DFT results

* RhSbS in P2_13, (1 1 0) surface plane, S-terminated, with Rh beneath, from the bulk band edges: r2SCAN surface ionization potential (IP) 5.2 eV